First-principles data

Within DFT-r2SCAN, Ni3Co3FeMn (P-4m2, tetragonal) is found to have a volume of the conventional unit cell (8 atoms) of 89.72 Å³.
Within DFT-r2SCAN, PtLa (Cmcm, orthorhombic) is found to have a cell volume (8 atoms) of 202.4 Å³.
Within DFT-PBEsol, NiAs-type CuSn is found to have a unit cell volume of 73.14 Å³, a number of formula units Z of 2 and a volume per atom of 18.28 Å³.
Within DFT-r2SCAN, Au7Rb2Cs (Amm2, orthorhombic) is found to have a cell volume of 558.8 Å³ and a number of atoms in the cell of 20.
Within DFT-HSE06, PbMnSr2Te4 (P2/m, monoclinic) is found to have a cell volume V (8 atoms) of 270.4 Å³.
InLi3N2 (Ia-3, cubic) was studied in DFT-HSE06, where its unit cell volume (Z = 16) equals 1018 Å³.
SnCs2F6 (Fm-3m, cubic) was studied in SevenNet-l3i5 (machine-learned potential), where its conventional cell volume (Z = 4) equals 817.7 Å³.
Sn5Pd2La4 (C2/m, monoclinic) was studied in DFT-r2SCAN, where its volume of the unit cell (22 atoms) equals 605.7 Å³.
Within DFT (LDA), TaPb2ScO6 (Amm2, orthorhombic) is found to have a cell volume (20 atoms) of 264.1 Å³.
Ni4Mo (I4/m, tetragonal) was studied in DFT-PBEsol, where its cell volume (Z = 2) equals 112.2 Å³ and its volume per atom equals 11.22 Å³.
ZnLiRbF6 (P312, trigonal) was studied in PET-MAD-S 1.6 (machine-learned potential), where its conventional cell volume (Z = 1) equals 140.7 Å³.
Within vdW-DF-cx, Ag2Cd (Fd-3m, cubic) is found to have a unit cell volume (Z = 8) of 455.2 Å³ and a volume per atom of 18.97 Å³.
AgAuSc (I4mm, tetragonal) was studied in DFT-HSE06, where its volume of the unit cell (Z = 2) equals 111.2 Å³.
IrSbTe4 (P21/c, monoclinic) was studied in r²SCAN+rVV10, where its unit cell volume equals 694.1 Å³ and its number of atoms in the cell equals 24.
PdSn5Sb4 (I4/mmm) was studied in DFT-r2SCAN, where its cell volume (Z = 2) equals 543.7 Å³.
Within DFT (LDA), NiLuLiGe (F-43m, cubic) is found to have a volume of the conventional unit cell (16 atoms) of 222.1 Å³.
Within r²SCAN+rVV10, Y12Si5S28 (P1, triclinic) is found to have a volume of the unit cell (45 atoms) of 939.2 Å³.
Within DFT-r2SCAN, LuTlS2 (R-3m, rhombohedral) is found to have a unit cell volume (hexagonal axes) of 300.9 Å³, a number of formula units Z of 3 and a volume per atom of 25.08 Å³.
Within vdW-DF2, rock-salt PbSe is found to have a unit cell volume of 263.5 Å³ and a number of formula units Z of 4.
CuZrMg2 (P4/mmm, tetragonal) was studied in SevenNet-l3i5 (machine-learned potential), where its volume of the unit cell equals 74.81 Å³, its number of formula units Z equals 1 and its volume per atom equals 18.70 Å³.
Ca3AlTi2Si3O14F (P-1) was studied in DFT-r2SCAN, where its unit-cell volume equals 540.5 Å³, its number of formula units Z equals 2 and its volume per atom equals 11.26 Å³.
GeV4O7 (P63, hexagonal) was studied in PBE+U, where its volume of the unit cell (Z = 2) equals 277.0 Å³ and its volume per atom equals 11.54 Å³.
Within DFT-PBEsol, Y2S3 (C2/m, monoclinic) is found to have a conventional cell volume (20 atoms) of 499.1 Å³.
Within DFT-r2SCAN, Pb4SnTeS4 (R3m) is found to have a unit cell volume (hexagonal axes, 30 atoms) of 831.0 Å³.